Computed values

| Crystal | Symmetry | Functional | Result |
|---|---|---|---|
| Zr₆CuZn₅ | Immm | r2SCAN | mean atoms-in-molecules (AIM) basin volume for Zr 16.7 Å^3; mean atoms-in-molecules (AIM) basin volume for Cu 19.0 Å^3; mean atoms-in-molecules (AIM) basin volume for Zn 19.8 Å^3 |
| Nb₃CTe₃ | P2₁/m | r2SCAN | mean atoms-in-molecules (AIM) basin volume for Nb 14.3 Å^3; mean atoms-in-molecules (AIM) basin volume for C 12.4 Å^3; mean atoms-in-molecules (AIM) basin volume for Te 31.1 Å^3 |